{"formula": "Cu3GaAl2Se6", "sg": "C2", "xc": "r²SCAN", "remark": "signs depend on the cell's orientation", "lattice-mediated part of the Pockels coefficient r61 [pm/V]": 0.62, "lattice-mediated part of the Pockels coefficient r43 [pm/V]": -0.63, "lattice-mediated part of the Pockels coefficient r12 [pm/V]": 0.52, "lattice-mediated part of the Pockels coefficient r32 [pm/V]": -0.48, "lattice-mediated part of the Pockels coefficient r52 [pm/V]": -0.06, "lattice-mediated part of the Pockels coefficient r63 [pm/V]": -0.06}
{"formula": "C8H8N2S2", "sg": "P21/c", "xc": "r2SCAN+rVV10", "2p-projected electron count per C site in the occupied bands": 2.7, "band center ε_2p − E_VBM of occupied C states [eV]": -5.37, "1s-projected electron count per H site in the occupied bands": 0.6, "band center ε_1s − E_VBM of occupied H states [eV]": -7.02, "2p-projected electron count per N site in the occupied bands": 4.0, "band center ε_2p − E_VBM of occupied N states [eV]": -6.32}
{"formula": "AlCrNbO6", "sg": "P42nm", "xc": "r2SCAN+U shifted to the HSE06 gap", "theoretical onset energy in excess of the band gap E_g [eV]": 0.02, "E_onset (direct absorption, α = 10/μm) [eV]": 2.12, "α at 589 nm (direct transitions only) [per μm]": 9.1, "theoretical maximum power conversion efficiency of a 0.5 μm thick solar cell from direct absorption [%]": 28.9}
{"formula": "Ca3P3N7", "sg": "P2/c", "case": "electrons", "xc": "r2SCAN+SOC", "thermoelectric power (TEP) at 900 K with doping of 1e+18 per cubic centimetre [μV K⁻¹]": -742, "thermoelectric power (TEP) at 900 K with doping of 1e+19 per cubic centimetre [μV K⁻¹]": -543, "thermoelectric power (TEP) at 900 K with doping of 1e+20 per cubic centimetre [μV K⁻¹]": -348, "thermoelectric power (TEP) at 900 K with doping of 1e+21 per cubic centimetre [μV K⁻¹]": -163}